CrMoCN in P3m1, #156, ε$_{biax}$ = +2% in the (0001) plane, all other strains zero by WC -> electronic density of states near the Fermi level (within about 0.2 eV) 0.518 states/eV per atom, Fermi velocity averaged over the Fermi surface 3.923 10⁵ m/s
Ca3Ag7Zn4 in C2/m by r²SCAN -> calculated band-gap energy 0.00 eV
R-3m Ge4As2Te7(0001) on R-3m BaTiF6(11-20) by r2SCAN+rVV10 -> W$_{sep}$ 0.20 J/m^2, minimum interfacial distance 3.11 Å
Ba2ZnZrS5 in Cmc21, electrons by HSE06 + SOC -> S (300 K, doping 1e+18 cm⁻³) -488 μV/K, S (300 K, doping 1e+19 cm⁻³) -293 μV/K, S (300 K, doping 1e+20 cm⁻³) -121 μV/K, S (300 K, doping 1e+21 cm⁻³) -18 μV/K